Calculated properties

Q: What does DFT-HSE06 give for CaFeReO6 [No. 7]?
A: The volume of the conventional unit cell (Z = 2) is 216.5 Å³ and the volume per atom is 12.03 Å³.

Q: What does PET-OMAD-S (machine-learned potential) give for Co4Al5Si3 [No. 215]?
A: The volume of the conventional unit cell is 165.0 Å³ and the number of formula units Z is 1.